1. B4 K1 Li3 O8 (space group R-3, #148): r2SCAN K 3p electron count per atom (filled states) 6.0, K 3p-band center vs. VBM (occupied states) -11.27 eV, B 2p electron count per atom (filled states) 1.1, B 2p-band center vs. VBM (occupied states) -4.92 eV, O 2p electron count per atom (filled states) 5.0, O 2p-band center vs. VBM (occupied states) -2.71 eV
2. amorphous Ta2O5–La2O3 (88 mol% Ta2O5, 12 mol% La2O3): r2SCAN+rVV10 (remark: a learned potential made the glass) dens. 7.33 g/cm3
3. Cl6 K1 Rb2 Tl3 (space group C2/m, #12): r2SCAN+rVV10 main component Vzz of the EFG tensor at Rb -0.56 ×10²¹ V/m², Rb-site field-gradient asymmetry parameter 0.26, absolute value of the nuclear quadrupole coupling constant of rubidium 1.82 MHz, highest Rb NQR frequency 0.920 MHz, main component Vzz of the EFG tensor at K -0.50 ×10²¹ V/m², K-site field-gradient asymmetry parameter 0.54
4. Ir3 Pt4 W1 (space group I4/mmm, #139): vdW-DF3-opt1 (remark: doubtful: it includes the strain energy of another functional's geometry) formation enthalpy -0.06 eV per atom
5. La1 S4 Tl5 (space group C2/m, #12): r2SCAN+rVV10 formation enthalpy -0.93 eV per atom
6. In4PN2Sb (space group I-4): r2SCAN volume 21.8 Å3/atom
7. Ag1 F2 H1 (space group P6_3/mmc, #194): PBEsol lowest optical-branch frequency at the BZ center (negative for an imaginary mode) 22.29 cm^-1, ε∞ (isotropic average) 2.477, long-wavelength index of refraction (isotropic average) 1.574, extraordinary minus ordinary refractive index 0.025
8. ordered RhGa0.25Al0.75 (space group P4/mmm, #123): MACE-MPA-0 (machine-learned potential) lowest optical-branch frequency at the BZ center (negative for an imaginary mode) 110.5 cm^-1
9. Ba6AuP3 (space group P21/m): r2SCAN r2SCAN Eg w/o SOC 0.14 eV
10. beta-GaSe (space group P63/mmc), Ta substituting for Se, 1 in 16: r2SCAN+rVV10 (remark: doubtful: it includes the strain energy of another functional's geometry) substitutional energy 5.52 eV
11. Hf1 In2 Mg1 O6 (space group R3, #146), at 600 K: r2SCAN frequency ω at which the normalized cumulative κL of 100 nm grains reaches 50% 67 cm^-1, frequency ω at which the normalized cumulative κL of 100 nm grains reaches 90% 169 cm^-1
12. Co1 Cu4 Nb1 (space group F-43m, #216), -1.5% biaxial strain in the (001) plane: PBEsol (remark: doubtful: the average over energy may be far from the value at the Fermi level itself, and can even change the other way) electronic DOS in a window of about ±0.2 eV centered on the Fermi energy 0.413 states/eV per atom